{"formula": "Ti5Co4Ir", "sg": "P4/mmm", "xc": "r2SCAN", "plasma frequency [eV]": 3.23, "Fermi velocity v_F (rms) [×10⁵ m/s]": 3.23, "figure of merit ρ_0λ [×10⁻¹⁶ Ω m²]": 16.0, "minimum plasma energy ħω_p [eV]": 1.70, "maximum plasma energy ħω_p [eV]": 3.77, "resistivity scaling figure of merit ρλ for the best axis [×10⁻¹⁶ Ω m²]": 11.9}
{"formula": "MgAg5Zn4", "sg": "P4/mmm", "xc": "r2SCAN", "plasma frequency [eV]": 8.41, "Fermi velocity v_F (rms) [×10⁵ m/s]": 13.5, "figure of merit ρ_0λ [×10⁻¹⁶ Ω m²]": 9.63, "minimum plasma energy ħω_p [eV]": 7.68, "maximum plasma energy ħω_p [eV]": 8.75, "resistivity scaling figure of merit ρλ for the best axis [×10⁻¹⁶ Ω m²]": 8.86}
{"formula": "Mg14CoCrO16", "sg": "Pmmm, no. 47", "xc": "r²SCAN+U", "plasma frequency [eV]": 1.21, "Fermi velocity v_F (rms) [×10⁵ m/s]": 3.30, "figure of merit ρ_0λ [×10⁻¹⁶ Ω m²]": 137, "minimum plasma energy ħω_p [eV]": 0.01, "maximum plasma energy ħω_p [eV]": 2.09, "resistivity scaling figure of merit ρλ for the best axis [×10⁻¹⁶ Ω m²]": 45.9}
{"formula": "Ni2InTe3", "sg": "P-3m1, no. 164", "xc": "r²SCAN+rVV10", "plasma frequency [eV]": 3.56, "Fermi velocity v_F (rms) [×10⁵ m/s]": 5.33, "figure of merit ρ_0λ [×10⁻¹⁶ Ω m²]": 22.5, "minimum plasma energy ħω_p [eV]": 2.81, "maximum plasma energy ħω_p [eV]": 3.88, "resistivity scaling figure of merit ρλ for the best axis [×10⁻¹⁶ Ω m²]": 19.0}
{"formula": "TiVRh", "sg": "Cmmm, no. 65", "xc": "r2SCAN", "plasma frequency [eV]": 3.47, "Fermi velocity v_F (rms) [×10⁵ m/s]": 3.59, "figure of merit ρ_0λ [×10⁻¹⁶ Ω m²]": 16.2, "minimum plasma energy ħω_p [eV]": 2.35, "maximum plasma energy ħω_p [eV]": 4.08, "resistivity scaling figure of merit ρλ for the best axis [×10⁻¹⁶ Ω m²]": 11.0}
{"formula": "CeVOSe2", "sg": "C2/m, no. 12", "xc": "r2SCAN", "plasma frequency [eV]": 0.75, "Fermi velocity v_F (rms) [×10⁵ m/s]": 0.75, "figure of merit ρ_0λ [×10⁻¹⁶ Ω m²]": 75.2, "minimum plasma energy ħω_p [eV]": 0.50, "maximum plasma energy ħω_p [eV]": 0.87, "resistivity scaling figure of merit ρλ for the best axis [×10⁻¹⁶ Ω m²]": 58.3}
{"formula": "MoFe5", "sg": "F-43m, no. 216", "xc": "r2SCAN", "plasma frequency [eV]": 3.27, "Fermi velocity v_F (rms) [×10⁵ m/s]": 2.20, "figure of merit ρ_0λ [×10⁻¹⁶ Ω m²]": 11.4, "transport spin polarization P_t [%]": 17}
{"formula": "ZrTaC2", "sg": "R-3m, no. 166", "xc": "r2SCAN", "plasma frequency [eV]": 6.24, "Fermi velocity v_F (rms) [×10⁵ m/s]": 8.10, "figure of merit ρ_0λ [×10⁻¹⁶ Ω m²]": 10.6, "minimum plasma energy ħω_p [eV]": 6.06, "maximum plasma energy ħω_p [eV]": 6.60, "resistivity scaling figure of merit ρλ for the best axis [×10⁻¹⁶ Ω m²]": 9.57}
{"formula": "Ta3ReRu", "sg": "P4/mmm", "xc": "r2SCAN", "plasma frequency [eV]": 4.21, "Fermi velocity v_F (rms) [×10⁵ m/s]": 4.57, "figure of merit ρ_0λ [×10⁻¹⁶ Ω m²]": 13.5, "minimum plasma energy ħω_p [eV]": 2.43, "maximum plasma energy ħω_p [eV]": 4.86, "resistivity scaling figure of merit ρλ for the best axis [×10⁻¹⁶ Ω m²]": 10.1}
{"formula": "La2MgNi16", "sg": "R3m, no. 160", "xc": "r2SCAN", "plasma frequency [eV]": 2.61, "Fermi velocity v_F (rms) [×10⁵ m/s]": 1.78, "figure of merit ρ_0λ [×10⁻¹⁶ Ω m²]": 18.8, "minimum plasma energy ħω_p [eV]": 2.57, "maximum plasma energy ħω_p [eV]": 2.62, "resistivity scaling figure of merit ρλ for the best axis [×10⁻¹⁶ Ω m²]": 18.3}
{"formula": "Zr6RuSb2", "sg": "P-62m", "xc": "r2SCAN", "plasma frequency [eV]": 2.90, "Fermi velocity v_F (rms) [×10⁵ m/s]": 2.68, "figure of merit ρ_0λ [×10⁻¹⁶ Ω m²]": 17.6, "minimum plasma energy ħω_p [eV]": 1.93, "maximum plasma energy ħω_p [eV]": 4.21, "resistivity scaling figure of merit ρλ for the best axis [×10⁻¹⁶ Ω m²]": 9.20}
{"formula": "ordered BaGe0.5Si0.5", "sg": "Amm2, no. 38", "xc": "r2SCAN", "plasma frequency [eV]": 1.75, "Fermi velocity v_F (rms) [×10⁵ m/s]": 3.34, "figure of merit ρ_0λ [×10⁻¹⁶ Ω m²]": 57.1, "minimum plasma energy ħω_p [eV]": 1.20, "maximum plasma energy ħω_p [eV]": 2.19, "resistivity scaling figure of merit ρλ for the best axis [×10⁻¹⁶ Ω m²]": 36.6}
{"formula": "RbZnSbTe3", "sg": "Cmcm, no. 63", "xc": "r²SCAN+rVV10", "plasma frequency [eV]": 0.66, "Fermi velocity v_F (rms) [×10⁵ m/s]": 4.40, "figure of merit ρ_0λ [×10⁻¹⁶ Ω m²]": 556, "minimum plasma energy ħω_p [eV]": 0.21, "maximum plasma energy ħω_p [eV]": 1.06, "resistivity scaling figure of merit ρλ for the best axis [×10⁻¹⁶ Ω m²]": 227}
{"formula": "DyNi4P2", "sg": "P42/mnm, no. 136", "xc": "r2SCAN", "plasma frequency [eV]": 2.73, "Fermi velocity v_F (rms) [×10⁵ m/s]": 2.26, "figure of merit ρ_0λ [×10⁻¹⁶ Ω m²]": 16.6, "minimum plasma energy ħω_p [eV]": 2.52, "maximum plasma energy ħω_p [eV]": 3.10, "resistivity scaling figure of merit ρλ for the best axis [×10⁻¹⁶ Ω m²]": 13.1}
{"formula": "TaPd9Sn2", "sg": "P4/mmm, no. 123", "xc": "r2SCAN", "plasma frequency [eV]": 2.24, "Fermi velocity v_F (rms) [×10⁵ m/s]": 3.37, "figure of merit ρ_0λ [×10⁻¹⁶ Ω m²]": 35.5, "minimum plasma energy ħω_p [eV]": 1.43, "maximum plasma energy ħω_p [eV]": 2.56, "resistivity scaling figure of merit ρλ for the best axis [×10⁻¹⁶ Ω m²]": 28.3}
{"formula": "SrMnFeP2", "sg": "I-4m2", "xc": "r2SCAN", "plasma frequency [eV]": 1.38, "Fermi velocity v_F (rms) [×10⁵ m/s]": 2.21, "figure of merit ρ_0λ [×10⁻¹⁶ Ω m²]": 59.3, "minimum plasma energy ħω_p [eV]": 1.36, "maximum plasma energy ħω_p [eV]": 1.39, "resistivity scaling figure of merit ρλ for the best axis [×10⁻¹⁶ Ω m²]": 55.8}